Within PET-OMAD-S (machine-learned potential), In2Ga3As4Sb [R3m] is found to have a volume of the conventional unit cell (hexagonal axes) of 782.8 Å³, a number of atoms in the cell of 30 and a volume per atom of 26.09 Å³. Within r2SCAN+rVV10, rhombohedral ZnAlSbS [R3m, No. 160] is found to have a volume of the conventional unit cell (hexagonal axes, Z = 3) of 292.4 Å³. Within r2SCAN, monoclinic intermetallic SrAg3Au9 [C2/m, No. 12] is found to have a volume of the conventional unit cell (Z = 2) of 502.1 Å³. Within PET-OMat-S (machine-learned potential), cubic intermetallic MgZrPdCu [F-43m, No. 216] is found to have a volume of the conventional unit cell (Z = 4) of 272.4 Å³ and a volume per atom of 17.02 Å³. Within r2SCAN, monoclinic Ca2PF [P2/m, No. 10] is found to have a volume of the conventional unit cell of 198.6 Å³, a number of atoms in the cell of 8 and a volume per atom of 24.83 Å³. orthorhombic intermetallic SrMnPt [Pmc2_1, No. 26] was studied in PBE, where its volume of the conventional unit cell equals 275.5 Å³, its number of formula units Z equals 4 and its volume per atom equals 22.96 Å³. Within HSE06, Ga3Al4Sb7 [I-4m2] is found to have a volume of the conventional unit cell (28 atoms) of 817.0 Å³. trigonal BaTiCO [P3m1, No. 156] was studied in SevenNet-0 (machine-learned potential) (remark: doubtful: it relaxed to a cell whose proportions differ from the given one's by over 8%), where its volume of the conventional unit cell (Z = 1) equals 74.17 Å³. orthorhombic BaCuSeF [Cmme, No. 67] was studied in HSE06, where its volume of the conventional unit cell equals 362.7 Å³ and its number of atoms in the cell equals 16. Within RPBE, orthorhombic cesium antimonide Cs2Sb [Pnma, No. 62] (remark: it relaxed far from the starting structure) is found to have a volume of the conventional unit cell (24 atoms) of 1340 Å³ and a volume per atom of 55.83 Å³. cubic vanadium cobalt sulfide VCo3S4 [P-43m, No. 215] was studied in BEEF-vdW, where its volume of the conventional unit cell (8 atoms) equals 138.6 Å³. Within r2SCAN, AgInTe2 [I-42d] is found to have a volume of the conventional unit cell (16 atoms) of 546.9 Å³. monoclinic barium tantalum niobium oxide BaTaNbO6 [P2, No. 3] was studied in r2SCAN, where its volume of the conventional unit cell equals 631.4 Å³ and its number of atoms in the cell equals 45. Within r2SCAN, orthorhombic WO3 (tungsten trioxide) [Amm2, No. 38] is found to have a volume of the conventional unit cell (8 atoms) of 111.8 Å³. orthorhombic intermetallic V5Ir [Cmmm, No. 65] was studied in PET-OMat-S (machine-learned potential), where its volume of the conventional unit cell equals 161.7 Å³ and its number of atoms in the cell equals 12. Cs2GeAs2 [Ibam] was studied in rev-vdW-DF2, where its volume of the conventional unit cell equals 732.8 Å³ and its number of formula units Z equals 4. Pd3Co5Si8 [Cm] was studied in MACE-MPA-0 (machine-learned potential), where its volume of the conventional unit cell (32 atoms) equals 409.4 Å³. Within PET-OMat-S (machine-learned potential), tetragonal tungsten zirconium titanium nitride WZr2TiN4 [P4/mmm, No. 123] is found to have a volume of the conventional unit cell of 88.44 Å³ and a number of formula units Z of 1. Within LDA, MnP-type nickel germanide is found to have a volume of the conventional unit cell (8 atoms) of 102.3 Å³. Within PBEsol, tetragonal Y2ZnGeN4 [I-4, No. 82] is found to have a volume of the conventional unit cell (Z = 2) of 228.7 Å³ and a volume per atom of 14.29 Å³. Within vdW-DF-cx, orthorhombic CoB (cobalt monoboride) [Pnma, No. 62] is found to have a volume of the conventional unit cell of 60.88 Å³, a number of formula units Z of 4 and a volume per atom of 7.610 Å³. orthorhombic intermetallic MnNi5 [Cmmm, No. 65] was studied in r2SCAN, where its volume of the conventional unit cell (12 atoms) equals 131.5 Å³. Heusler LiPd2Ge [Fm-3m, No. 225] was studied in PBE, where its volume of the conventional unit cell equals 225.0 Å³ and its number of formula units Z equals 4. tetragonal titanium molybdenum antimonide TiMo5Sb2 [P-4m2, No. 115] was studied in HSEsol, where its volume of the conventional unit cell equals 127.1 Å³ and its number of formula units Z equals 1. orthorhombic YOCl (yttrium oxychloride) [Pmmn, No. 59] was studied in rev-vdW-DF2, where its volume of the conventional unit cell (6 atoms) equals 130.3 Å³ and its volume per atom equals 21.71 Å³. MgPbZnSnTe4 [P2/m] was studied in PET-MAD-S 1.6 (machine-learned potential), where its volume of the conventional unit cell (8 atoms) equals 233.0 Å³. monoclinic lithium silver chromium fluoride LiAgCrF6 [C2/c, No. 15] was studied in r2SCAN+U, where its volume of the conventional unit cell (36 atoms) equals 428.4 Å³. tetragonal La2TiN2Se2 [I4/mmm, No. 139] was studied in PBEsol, where its volume of the conventional unit cell (Z = 2) equals 254.2 Å³. orthorhombic AsNO [I2_12_12_1, No. 24] was studied in LDA, where its volume of the conventional unit cell (Z = 4) equals 175.0 Å³. HfPtNi2 [P4/mmm] was studied in BEEF-vdW, where its volume of the conventional unit cell equals 57.31 Å³, its number of formula units Z equals 1 and its volume per atom equals 14.33 Å³. Within PBEsol, tetragonal intermetallic TiNbCo6 [P4/mmm, No. 123] is found to have a volume of the conventional unit cell (Z = 1) of 92.31 Å³. Within r2SCAN, hexagonal intermetallic Sr6PdCd2 [P-62m, No. 189] is found to have a volume of the conventional unit cell (Z = 1) of 343.2 Å³ and a volume per atom of 38.13 Å³.